U2OsC2 (space group I4/mmm) was studied in r2SCAN meta-GGA, where its energy above hull equals 0.0 meV/atom, its cohesive energy equals 7.14 eV/atom, its states at Fermi level equals 0.41 per eV per atom, its unenhanced Sommerfeld coefficient equals 4.80 mJ/(mol K²), its density equals 15.24 g/cm³ and its formation energy with spin-orbit coupling equals -0.375 eV/atom.

Sc5SnTe5 (space group C2/m) was studied in r²SCAN+rVV10, where its energy above hull equals 19 meV/atom, its cohesive energy equals 4.67 eV/atom, its states at Fermi level equals 0.26 per eV per atom, its unenhanced Sommerfeld coefficient equals 6.8 mJ/(mol K²), its density equals 5.46 g/cm³ and its formation energy with spin-orbit coupling equals -1.293 eV/atom.

Pt12ZnSn3 (space group P4/mmm) was studied in r2SCAN meta-GGA, where its energy above hull equals 0.0 meV/atom, its cohesive energy equals 5.36 eV/atom, its states at Fermi level equals 0.47 per eV per atom, its unenhanced Sommerfeld coefficient equals 17.6 mJ/(mol K²), its density equals 18.02 g/cm³ and its formation energy with spin-orbit coupling equals -0.359 eV/atom.

Within r2SCAN meta-GGA, WFeNi14 (space group P4/mmm) is found to have an energy above hull of 43 meV/atom, a cohesive energy of 4.87 eV/atom, a states at Fermi level of 1.09 per eV per atom, an unenhanced Sommerfeld coefficient of 41.0 mJ/(mol K²), a density of 10.1 g/cm³ and a formation energy with spin-orbit coupling of -0.009 eV/atom.

RhIrIn2 (space group Pmmm) was studied in r2SCAN meta-GGA, where its energy above hull equals 47 meV/atom, its cohesive energy equals 4.67 eV/atom, its states at Fermi level equals 0.29 per eV per atom, its unenhanced Sommerfeld coefficient equals 2.76 mJ/(mol K²), its density equals 13.12 g/cm³ and its formation energy with spin-orbit coupling equals -0.321 eV/atom.

Within r2SCAN meta-GGA, Sr2InAl (space group P4/mmm) is found to have an energy above hull of 102 meV/atom, a cohesive energy of 2.72 eV/atom, a states at Fermi level of 0.52 per eV per atom, an unenhanced Sommerfeld coefficient of 4.88 mJ/(mol K²) and a density of 4.10 g/cm³.

Zn2Ga (space group Cmcm) was studied in r2SCAN meta-GGA, where its energy above hull equals 95 meV/atom, its cohesive energy equals 1.83 eV/atom, its states at Fermi level equals 0.27 per eV per atom, its unenhanced Sommerfeld coefficient equals 1.92 mJ/(mol K²) and its density equals 7.04 g/cm³.

Within r2SCAN meta-GGA, VRhGa2 (space group Fm-3m) is found to have an energy above hull of 21 meV/atom, a cohesive energy of 4.45 eV/atom, a states at Fermi level of 0.36 per eV per atom, an unenhanced Sommerfeld coefficient of 3.40 mJ/(mol K²) and a density of 8.68 g/cm³.

CuP4 (space group P21/c) was studied in r2SCAN meta-GGA, where its energy above hull equals 91 meV/atom, its cohesive energy equals 3.54 eV/atom, its states at Fermi level equals 0.31 per eV per atom, its unenhanced Sommerfeld coefficient equals 3.65 mJ/(mol K²) and its density equals 3.70 g/cm³.

Within r2SCAN meta-GGA, Ti4Pd3Au2 (space group C2/m) is found to have an energy above hull of 49 meV/atom, a cohesive energy of 4.73 eV/atom, a states at Fermi level of 0.64 per eV per atom, an unenhanced Sommerfeld coefficient of 13.59 mJ/(mol K²), a density of 10.48 g/cm³ and a formation energy with spin-orbit coupling of -0.544 eV/atom.

Ag6Au5Zn (space group C2/m) was studied in r2SCAN meta-GGA, where its energy above hull equals 29 meV/atom, its cohesive energy equals 3.05 eV/atom, its states at Fermi level equals 0.28 per eV per atom, its unenhanced Sommerfeld coefficient equals 7.8 mJ/(mol K²), its density equals 13.75 g/cm³ and its formation energy with spin-orbit coupling equals -0.073 eV/atom.

Within r²SCAN+rVV10, RuBr2F (space group Immm) is found to have an energy above hull of 37 meV/atom, a cohesive energy of 3.49 eV/atom, a states at Fermi level of 0.58 per eV per atom, an unenhanced Sommerfeld coefficient of 5.44 mJ/(mol K²) and a density of 5.37 g/cm³.

NbV2Fe3 (space group P4/mmm) was studied in r2SCAN meta-GGA, where its energy above hull equals 88 meV/atom, its cohesive energy equals 4.98 eV/atom, its states at Fermi level equals 0.74 per eV per atom, its unenhanced Sommerfeld coefficient equals 10.44 mJ/(mol K²) and its density equals 7.54 g/cm³.

Within r²SCAN+U, Eu4NiTi3O12 (space group P-1) is found to have an energy above hull of 0.0 meV/atom, a states at Fermi level of 1.01 per eV per atom, an unenhanced Sommerfeld coefficient of 47.8 mJ/(mol K²) and a density of 7.08 g/cm³.

Y3Co8Cu (space group R3m) was studied in r2SCAN meta-GGA, where its energy above hull equals 100 meV/atom, its cohesive energy equals 4.55 eV/atom, its states at Fermi level equals 0.85 per eV per atom, its unenhanced Sommerfeld coefficient equals 24.1 mJ/(mol K²) and its density equals 7.60 g/cm³.

NbNi5Pt2 (space group Pbam) was studied in r2SCAN meta-GGA, where its energy above hull equals 71 meV/atom, its cohesive energy equals 5.39 eV/atom, its states at Fermi level equals 0.92 per eV per atom, its unenhanced Sommerfeld coefficient equals 17.36 mJ/(mol K²), its density equals 12.79 g/cm³ and its formation energy with spin-orbit coupling equals -0.252 eV/atom.

Within r2SCAN meta-GGA, TiMnFe2Ir2Al2 (space group C2) is found to have an energy above hull of 67 meV/atom, a cohesive energy of 5.43 eV/atom, a states at Fermi level of 0.44 per eV per atom, an unenhanced Sommerfeld coefficient of 8.32 mJ/(mol K²), a density of 10.12 g/cm³ and a formation energy with spin-orbit coupling of -0.592 eV/atom.

HfTi5 (space group Immm) was studied in r2SCAN meta-GGA, where its energy above hull equals 6 meV/atom, its cohesive energy equals 4.97 eV/atom, its states at Fermi level equals 0.64 per eV per atom, its unenhanced Sommerfeld coefficient equals 9.06 mJ/(mol K²), its density equals 6.35 g/cm³ and its formation energy with spin-orbit coupling equals -0.006 eV/atom.

Sc6GeAs5 (space group C2/m) was studied in r2SCAN meta-GGA, where its energy above hull equals 50 meV/atom, its cohesive energy equals 4.96 eV/atom, its states at Fermi level equals 0.22 per eV per atom, its unenhanced Sommerfeld coefficient equals 6.4 mJ/(mol K²) and its density equals 4.82 g/cm³.

Within r2SCAN meta-GGA, Sc5Cu2Sb (space group I4/mcm) is found to have an energy above hull of 16 meV/atom, a cohesive energy of 4.27 eV/atom, a states at Fermi level of 1.03 per eV per atom, an unenhanced Sommerfeld coefficient of 19.36 mJ/(mol K²), a density of 4.80 g/cm³ and a formation energy with spin-orbit coupling of -0.466 eV/atom.

Ca2Zn2Bi3 (space group C2/m) was studied in r²SCAN+rVV10, where its energy above hull equals 40 meV/atom, its cohesive energy equals 2.74 eV/atom, its states at Fermi level equals 0.019 per eV per atom, its unenhanced Sommerfeld coefficient equals 0.28 mJ/(mol K²), its density equals 7.19 g/cm³ and its formation energy with spin-orbit coupling equals -0.516 eV/atom.

Ca5Y (space group P4/mmm) was studied in r2SCAN meta-GGA, where its energy above hull equals 52 meV/atom, its cohesive energy equals 2.37 eV/atom, its states at Fermi level equals 1.09 per eV per atom, its unenhanced Sommerfeld coefficient equals 15.42 mJ/(mol K²) and its density equals 1.95 g/cm³.

Within r2SCAN meta-GGA, Si64F (space group P-43m) is found to have an energy above hull of 49 meV/atom, a cohesive energy of 4.63 eV/atom, a states at Fermi level of 0.10 per eV per atom, an unenhanced Sommerfeld coefficient of 15.6 mJ/(mol K²) and a density of 2.33 g/cm³.

Within r2SCAN meta-GGA, Y2CoZn (space group Amm2) is found to have an energy above hull of 75 meV/atom, a cohesive energy of 3.79 eV/atom, a states at Fermi level of 0.65 per eV per atom, an unenhanced Sommerfeld coefficient of 6.16 mJ/(mol K²) and a density of 5.71 g/cm³.

Within r2SCAN meta-GGA, Sr2Ag2RuO6 (space group C2/m) is found to have an energy above hull of 146 meV/atom, a cohesive energy of 4.47 eV/atom, a states at Fermi level of 0.47 per eV per atom, an unenhanced Sommerfeld coefficient of 12.1 mJ/(mol K²) and a density of 4.95 g/cm³.

TiMo7 (space group R-3m) was studied in r2SCAN meta-GGA, where its energy above hull equals 10 meV/atom, its cohesive energy equals 5.59 eV/atom, its states at Fermi level equals 0.48 per eV per atom, its unenhanced Sommerfeld coefficient equals 9.04 mJ/(mol K²) and its density equals 9.57 g/cm³.

La6Pt4Sn (space group Cmcm) was studied in r2SCAN meta-GGA, where its energy above hull equals 44 meV/atom, its cohesive energy equals 5.60 eV/atom, its states at Fermi level equals 0.59 per eV per atom, its unenhanced Sommerfeld coefficient equals 15.2 mJ/(mol K²), its density equals 8.73 g/cm³ and its formation energy with spin-orbit coupling equals -1.065 eV/atom.

Within r2SCAN meta-GGA, CaCu4Ga (space group Cmmm) is found to have an energy above hull of 0.0 meV/atom, a cohesive energy of 3.63 eV/atom, a states at Fermi level of 0.41 per eV per atom, an unenhanced Sommerfeld coefficient of 5.76 mJ/(mol K²) and a density of 6.60 g/cm³.

Within r2SCAN meta-GGA, Pt5Ge (space group C2/m) is found to have an energy above hull of 81 meV/atom, a cohesive energy of 5.51 eV/atom, a states at Fermi level of 0.70 per eV per atom, an unenhanced Sommerfeld coefficient of 9.84 mJ/(mol K²), a density of 18.85 g/cm³ and a formation energy with spin-orbit coupling of -0.108 eV/atom.

Within r2SCAN meta-GGA, ZrAuZn (space group Immm) is found to have an energy above hull of 19 meV/atom, a cohesive energy of 4.04 eV/atom, a states at Fermi level of 0.46 per eV per atom, an unenhanced Sommerfeld coefficient of 3.27 mJ/(mol K²), a density of 11.17 g/cm³ and a formation energy with spin-orbit coupling of -0.544 eV/atom.

Sc2VPt9 (space group P4/mmm) was studied in r2SCAN meta-GGA, where its energy above hull equals 0.0 meV/atom, its cohesive energy equals 6.24 eV/atom, its states at Fermi level equals 0.65 per eV per atom, its unenhanced Sommerfeld coefficient equals 18.4 mJ/(mol K²), its density equals 17.03 g/cm³ and its formation energy with spin-orbit coupling equals -0.898 eV/atom.

Ca2Pd2Al (space group Immm) was studied in r2SCAN meta-GGA, where its energy above hull equals 12 meV/atom, its cohesive energy equals 3.97 eV/atom, its states at Fermi level equals 0.41 per eV per atom, its unenhanced Sommerfeld coefficient equals 4.85 mJ/(mol K²) and its density equals 4.89 g/cm³.